Computed values

compound  symmetry  method  result
Sc4SiS2  Cmcm  DFT (r2SCAN)  principal component of the electric field gradient at the silicon site 2.67 ×10²¹ V/m²; silicon electric field gradient (EFG) asymmetry parameter 0.82; principal component of the electric field gradient at the sulfur site -1.39 ×10²¹ V/m²; sulfur electric field gradient (EFG) asymmetry parameter 0.60; unsigned quadrupole coupling constant (QCC) of S 2.34 MHz; highest ν_NQR(S) 1.24 MHz
BaCaMg2Au4  R-3m  DFT (r2SCAN)  principal component of the electric field gradient at the barium site -10.0 ×10²¹ V/m²; barium electric field gradient (EFG) asymmetry parameter 0.00; unsigned quadrupole coupling constant (QCC) of Ba 57.1 MHz; highest ν_NQR(Ba) 28.5 MHz; principal component of the electric field gradient at the calcium site -1.57 ×10²¹ V/m²; calcium electric field gradient (EFG) asymmetry parameter 0.00